Ge3W5 in I4/mcm, #140
functional: DFT (r2SCAN)
remark: without LO-TO splitting
highest phonon wavenumber at q = 0 (without LO–TO splitting): 317 cm-1

germanium(IV) oxide in I4_1/amd, #141, (100)-oriented surface
functional: DFT (r2SCAN)
specific surface energy: 1.1 J/m^2